Calculated properties

At the PBE+D3 level, Zn$_4$SeTe$_3$ in P$\bar{4}$m2, #115 shows a unit cell volume (8 atoms) of 217.9 Å³.

According to DFT-LDA, Mn$_2$Pt$_2$PdNi in P4mm, #99 (remark: doubtful: it relaxed to a cell whose proportions differ from the given one's by over 8%) has a unit cell volume (Z = 1) of 75.47 Å³ and a volume per atom of 12.58 Å³.

At the mBEEF level, ZrFeP in Pnma, #62 shows a unit cell volume of 163.4 Å³ and a number of atoms in the cell of 12.

At the HISS level, PbSi$_3$CGe$_3$ in Amm2, #38 shows a unit cell volume (16 atoms) of 301.0 Å³.

According to hybrid DFT (HSE06), TaTi$_2$Mo$_5$ in Fmmm, #69 has a conventional cell volume of 502.8 Å³ and a number of atoms in the cell of 32.

According to SevenNet-0 (machine-learned potential), Mn$_2$Co$_4$PbSb in P4/mmm, #123 has a cell volume of 110.5 Å³, a number of atoms in the cell of 8 and a volume per atom of 13.82 Å³.

According to DFT (r2SCAN), Cu5Al in P-62m has a unit cell volume of 71.04 Å³, a number of atoms in the cell of 6 and a volume per atom of 11.84 Å³.

According to DFT (PBE), NaCu$_3$TiSe$_4$ in P$\bar{4}$3m, #215 has a unit cell volume (Z = 1) of 207.4 Å³.

At the r2SCAN+U level, Co2TeO6 in P42/mnm shows a cell volume V of 172.4 Å³, a number of atoms in the cell of 18 and a volume per atom of 9.580 Å³.

At the DFT (PBE) level, MgSiN2 in P-6m2 shows a volume of the unit cell (4 atoms) of 40.12 Å³ and a volume per atom of 10.03 Å³.

According to SevenNet-l3i5 (machine-learned potential), Mn$_3$FeSi$_4$ in R3, #146 has a unit-cell volume (hexagonal axes) of 274.1 Å³ and a number of atoms in the cell of 24.

At the HISS level, TlGa$_3$Al$_2$N$_6$ in P3m1, #156 shows a cell volume (12 atoms) of 139.9 Å³.